DFT results

In2GaNAs2 (Imm2)
functional: GGA-PBEsol
unit cell volume (12 atoms): 256.0 Å³
volume per atom: 21.33 Å³

Al2Ga12Mg5 (C2/m, monoclinic)
functional: r²SCAN
unit cell volume (Z = 2): 707.9 Å³
volume per atom: 18.63 Å³

fcc Fe (Fm-3m)
functional: GGA-PBE
remark: not the ground state
unit cell volume (4 atoms): 42.09 Å³

monoclinic GaInO3 (C2/m, monoclinic)
functional: MACE-MPA-0 (machine-learned potential)
unit cell volume: 257.2 Å³
number of formula units Z: 4
volume per atom: 12.86 Å³